[HSE06] Ag₂CdSiO₄ (I4̄, tetragonal): net moment = 0.00 μB/formula unit
[HSE06] NbNiSi₂ (P4/nmm, tetragonal) (remark: other calculations of this phase find no net moment): net moment = 0.74 μB/formula unit
[r2SCAN+rVV10] MoNO₂F₅ (P1, triclinic): net moment = 0.00 μB/formula unit
[r2SCAN+U] Ba3NiO5 (I4/mcm): net moment = 4.00 μB/formula unit
[PBEsol] CoCO₃ (R3̄c, rhombohedral) (remark: in its own antiferromagnetic order): net moment = 0.00 μB/formula unit
[r2SCAN+U] Mg4NCl5 (C2/c): net moment = 0.00 μB/formula unit
[HSE06+D3] KMo₂O₄F₅ (Pmn2₁, orthorhombic): net moment = 0.00 μB/formula unit
[r2SCAN+rVV10] RaBe₃O₄ (P1, triclinic): net moment = 0.00 μB/formula unit
[r2SCAN+rVV10] CsAuClF₂ (C2/m, monoclinic): net moment = 0.00 μB/formula unit
[r²SCAN] Na₂CeO₃ (C2/m, monoclinic): net moment = 0.00 μB/formula unit
[r²SCAN] TaCo₃H (P6₃/mmc, hexagonal) (remark: the magnetic order is undecided): net moment = 0.00 μB/formula unit
[r²SCAN] BaScF₅ (C2/m, monoclinic): net moment = 0.00 μB/formula unit
[r²SCAN] Hf₄ReOsRh₂ (P4/mmm, tetragonal): net moment = 0.00 μB/formula unit
[PBEsol] Co₃Pt₂Ni₃ (P4mm, tetragonal) (remark: another spin order may be lower): net moment = 8.25 μB/formula unit
[r²SCAN] TaNiAs2 (Pnma): net moment = 0.00 μB/formula unit
[PBE] Pb2ZrRuO6 (C2/m) (remark: another spin order may be lower): net moment = 2.0 μB/formula unit